Ba2ScSbO6 (Fm-3m); DFT (r2SCAN); gap slope with pressure 59.6 meV/GPa; computed gap slope with log volume -9.17 eV; computed least direct gap slope with log volume -9.21 eV; hydrostatic bulk modulus 154 GPa